DFT-r2SCAN predicts that HoMn2Ge2 [I4/mmm] has a Ho 5d orbital occupancy per atom of 2.2, a Ho 5d-band center vs. EF (occupied states) of -2.89 eV, a Mn 3d orbital occupancy per atom of 5.6, a Mn 3d-band center vs. EF (occupied states) of -3.10 eV, a Ge 4s orbital occupancy per atom of 1.4 and a Ge 4s-band center vs. EF (occupied states) of -9.44 eV. MACE-MPA-0 (machine-learned potential) predicts that ScZr2 [I4/mmm] has a lowest zone-center optical phonon frequency (negative if imaginary) of 90.79 cm⁻¹. DFT-PBEsol gives silver on the iridium site (Ag_Ir) in Ti4MnIr [P4/mmm] (on 1 of 4 sublattice sites) a ΔE_sub of 2.2 eV. r2SCAN+U gives the (101) surface of Ca3MnO4 [C2/m] a specific surface energy of 0.8 J/m². the RPA on formation and cohesion (on r2SCAN's orbitals) gives Ti4Ni3Pd9 [P-6m2] (remark: from hcp Ti) a ΔEf^RPA of -0.61 eV/atom. DFT-HSE06 predicts that Ca2MnCr2O8·2H2O [P-1] has a maximum magnitude of the atomic-sphere moment μ(Mn) of 4.20 Bohr magnetons and a maximum magnitude of the atomic-sphere moment μ(Cr) of 0.78 Bohr magnetons. DFT-PBEsol gives PbZn2SnS4 [Pmmm] a density of states within about 0.2 eV of the Fermi energy of 0.202 states/eV per atom. DFT-r2SCAN gives La2Pt4AuAl3 [P-4m2] a La 5d orbital occupancy per atom of 2.1, a La 5d-band center vs. EF (occupied states) of -2.98 eV, a La 4f orbital occupancy per atom of 0.2, a La 4f-band center vs. EF (occupied states) of -2.29 eV, a Pt 5d orbital occupancy per atom of 9.0 and a Pt 5d-band center vs. EF (occupied states) of -3.79 eV. r2SCAN+rVV10 predicts that a film of tungsten disulfide (0001) [P6_3/mmc] on aluminum phosphide (110) [F-43m] has a work of separation W_sep of 0.258 J/m², a shortest interfacial contact distance of 3.41 Å and an interface dipole of -0.0313 eV. DFT-HSE06 gives a lanthanum–carbon defect pair (La_Hf–C_O) in monoclinic hafnium oxide [P2_1/c] a (−1/−2) CTL above the VBM of 3.68 eV, a (−1/−2) CTL below the CBM of 2.00 eV, a (−2/−3) CTL above the VBM of 3.86 eV and a (−2/−3) CTL below the CBM of 1.82 eV. r2SCAN+U predicts that BaV3(BO3)4 [P1] has an electron band mass of 25.00 mₑ. DFT-r2SCAN gives In3Sn2 [Immm] a Fermi-level density of states g(EF) in the presence of SOC of 0.47 per eV per atom.